Calculated properties

[DFT-r2SCAN] La2AuAl3 (Fmmm): imaginary part of the interband dielectric function at 3 eV = 7.9, imaginary part of the interband dielectric function at 5 eV = 9.7
[HSE12] (0 1 0) HfZr2MoC4 surface (C2/m), d_slab = 6.4 Å (remark: doubtful: it includes the strain energy of another functional's geometry): E_surf = 3.16 J m⁻²
[r2SCAN+rVV10 shifted to the HSE06 gap] C16H16N2OS (P-1): static refractive index n(0) = 1.84, ε_inf = 3.40, n(589 nm) = 1.92, long-wavelength birefringence = 0.418, refractive-index anisotropy at 589 nm = 0.496, Abbe no. = 15
[DFT-r2SCAN] Sc8IrGa2 (C2/m): Ga-site V_zz = -3.26 ×10²¹ V/m², electric field gradient asymmetry η at the gallium nucleus = 0.85, Ga NQCC (absolute value) = 13.5 MHz, highest NQR transition frequency for Ga = 7.52 MHz
[SevenNet-0 (machine-learned potential)] MnIn (P6/mmm), uniaxial [11-20] strain of +2% (remark: without LO-TO splitting): highest-frequency Γ mode without LO–TO splitting = 239 cm^-1
[DFT-r2SCAN] In5Sn2 (C2/m): ω_p = 8.46 eV, root mean square (RMS) electron velocity on the Fermi surface = 13.3 ×10⁵ m/s, λ × ρ_0 = 9.51 ×10⁻¹⁶ Ω m², ω_p,min = 8.16 eV, largest intraband plasma frequency = 8.81 eV, ρ × λ (best axis) = 8.86 ×10⁻¹⁶ Ω m²
[r2SCAN+rVV10] NaO (10-10)/MgO (100) interface: work of separation per unit area = 0.923 J m⁻², minimum distance across the interface d_min = 2.11 Å, interfacial dipole = -1.16 eV
[DFT-r2SCAN] Ba5InSi2 (I4/mcm): magnetization = 0.027 T, spin polarization at E_F = -63 %
[DFT-r2SCAN] BaPt2Al (R-3m): ħω_p (intraband, unscreened) = 4.58 eV, minimum unscreened ħω_p over polarizations = 2.84 eV, lowest bulk plasmon energy = 23.56 eV, plasmonic figure of merit −ε′/ε″ at 633 nm = 0.33, solar-weighted absorptance of an optically thick sample = 42 %, visible light transmittance of a 10 nm film = 36 %
[r2SCAN+rVV10] PtTeS on WSe2 (remark: unreliable, as it has next to no gap): adhesion energy = 16.91 meV Å⁻², d_int = 3.32 Å, interfacial dipole = 0.296 eV
[DFT-HSE06] Bi2Te2.267Se0.733 (R-3m), chemically disordered alloy: E_c(k) − E_VBM at zone-boundary k = (0, 0, 1.5) = 1.09 eV
[DFT-r2SCAN] CuBe2GaSe4 (I-42m): Cu-site V_zz = -0.47 ×10²¹ V/m², electric field gradient asymmetry η at the copper nucleus = 0.00, Cu NQCC (absolute value) = 2.49 MHz, highest NQR transition frequency for Cu = 1.24 MHz, Be-site V_zz = 0.096 ×10²¹ V/m², electric field gradient asymmetry η at the beryllium nucleus = 0.00
[DFT-r2SCAN] CoCu8 (I4/mmm): E_f = 0.06 eV/atom
[RPBE] indium antimonide (InSb): lattice parameter a = 6.717 Å [experiment: a = 6.48 Å (cubic)]
[DFT-r2SCAN] ZrPd14Ag (P4/mmm): ħω_p (intraband, unscreened) = 4.48 eV, minimum unscreened ħω_p over polarizations = 3.85 eV, lowest bulk plasmon energy = 8.15 eV, plasmonic figure of merit −ε′/ε″ at 633 nm = 0.60, solar-weighted absorptance of an optically thick sample = 31 %, visible light transmittance of a 10 nm film = 23 %
[r2SCAN+rVV10] hexagonal C (0001)/Ag4SiO4 (101) interface (remark: this method failed a lab check: work of separation): work of separation per unit area = 0.484 J m⁻²